Calculated properties

[r2SCAN shifted to the HSE06 gap] O8P2SiSn in C2/m: direct absorption edge (α = 1 μm⁻¹) = 5.66 eV, theoretical blueshift of the absorption onset from the bandgap = 0.10 eV, direct absorption edge (α = 10 μm⁻¹) = 5.77 eV, α at 589 nm (direct transitions only) = 0.00 per μm, photovoltaic efficiency limit of a 0.5 μm film from direct optical transitions = 0.0 %
[r2SCAN meta-GGA] Ga4PdPt3Sr2 in P-4m2: bulk modulus B0 = 103 GPa
[r2SCAN meta-GGA] CuMgPtSc in F-43m, Ga_Pt defect, 1 in 8: a-axis lattice constant = 6.402 Å, mean dopant-site bond length (CN = 8) = 2.802 Å, relative change in mean atomic volume = 0.346 %
[r2SCAN+rVV10] Cl8K3Pu2 in Cmmm: formation energy = -2.36 eV/atom